Calculated properties

Compound, Symmetry, Case, Theory, Remark, Result
AuO4Se, No. 2, at 300 K, r²SCAN+rVV10, -, 50% quantile of the κL-weighted phonon frequency distribution 37 1/cm
ZrZn2 intermetallic, No. 194, -, r²SCAN, -, unscreened Drude plasma frequency ħω_p 2.67 eV; lowest principal unscreened plasma frequency 1.96 eV; energy of the lowest-lying plasmon 14.48 eV; percentage of solar radiation absorbed by an opaque slab 47 %; T_vis of a 10 nm film 29 %; width of the energy range where the principal components of Re ε differ in sign 0.00 eV
MnO6PtTe, No. 163, -, r²SCAN+U, -, rms vibrational amplitude of manganese along a single axis at T = 298 K 0.079 Å; rms vibrational amplitude of platinum along a single axis at T = 298 K 0.055 Å; rms vibrational amplitude of tellurium along a single axis at T = 298 K 0.057 Å; rms vibrational amplitude of oxygen along a single axis at T = 298 K 0.076 Å
LiAlSnSiN4, I-4, -, r²SCAN, -, enthalpy of formation -1.0 eV/atom
Al2Ga2GeO8, No. 12, -, r²SCAN, -, bulk-to-shear modulus ratio 2.01; P-wave velocity VP 8.01 km/s; transverse sound velocity 4.38 km/s; mean sound speed 4.88 km/s; Debye temp. 664 K; minimum phonon thermal conductivity 1.9 W/(m K)
MgLa2O4, Cmce, -, mBJ, -, calculated band gap 4.3 eV
schafarzikite-type MnO4Sb2, -, -, HSE, -, high-frequency dielectric constant 4.22; refr. index 2.05; linear birefringence 0.079; reflectivity below the band gap 0.119; αe 14.2 Å³ per formula unit
rutile VO2, P42/mnm, -, PET-OMat-S (machine-learned potential), doubtful: it relaxed to a cell whose proportions differ from the given one's by over 8%, lowest zone-center optical phonon frequency (negative if imaginary) 170.1 1/cm
ordered MoSe1.5Te0.5, No. 6, "sheet, 3 layers", rVV10, -, energy of cleavage 0.5 J/m2
CMn6N2, No. 162, -, GGA-PBEsol, -, density of states N(E) averaged over approximately EF ± 0.2 eV 0.815 states/eV per atom; spin polarization near the Fermi level 11.49 %; VRH shear modulus G 109.7 GPa; Young's modulus (Voigt–Reuss–Hill average) 286.9 GPa; c11 370.6 GPa; c12 177.0 GPa
ordered Cd0.8Zn0.2S, No. 160, electrons, HSE06+SOC, -, thermopower S with 1e+18 carriers/cm³ at 900 K -419 μV K⁻¹; thermopower S with 1e+19 carriers/cm³ at 900 K -228 μV K⁻¹; thermopower S with 1e+20 carriers/cm³ at 900 K -82 μV K⁻¹
P6/mmm MgB2(10-10) on P-1 Mg2V2O7(001), -, -, r²SCAN+rVV10, this method failed a lab check: work of separation, work of separation 1.98 J/m2
SrCa3Al3Si5 (strontium calcium aluminum silicide), No. 156, -, r²SCAN, -, ρ_calc 2.64 g/cm³; decomposition energy (negative if stable) 45 meV per atom; cohesive energy Ec 3.94 eV/atom; D(EF) 0.34 per eV per atom
BaSrCuZn intermetallic, No. 160, -, r²SCAN+rVV10, -, abs(CQ) for Sr 0.892 MHz; highest Sr NQR frequency 0.149 MHz; copper electric field gradient (Vzz) 4.17 ×10²¹ V/m²; electric field gradient asymmetry η at the copper nucleus 0.00; abs(CQ) for Cu 22.2 MHz; highest Cu NQR frequency 11.1 MHz
CrCs2F6I, No. 139, -, r²SCAN+U shifted to the HSE06 gap, -, static refractive index n(0) 1.59; high-frequency dielectric constant 2.51; n at 589 nm 1.60; Δn(λ → ∞) 0.087; optical anisotropy Δn (589 nm) 0.092; Abbe number 47
NaAlSi (sodium aluminum silicide), No. 194, -, r²SCAN+D3(BJ), -, calculated smallest direct gap 0.976 eV